We ran r²SCAN+rVV10 on a monoclinic Cu6Sn5(001)/cubic Bi2Sn2O7(110) junction and found that its minimum distance across the interface d_min is 1.93 angstrom.

When a GaSb/In0.8125Al0.1875As0.3125Sb0.6875 heterostructure on GaSb(001) is calculated with HSE06 + spin-orbit coupling, the band offset CBM(second layer) − CBM(first layer) is -0.269 eV, the band offset VBM(first layer) − VBM(second layer) is 0.0301 eV, the calculated energy gap of the first layer is 0.589 eV and the calculated energy gap of the second layer is 0.351 eV.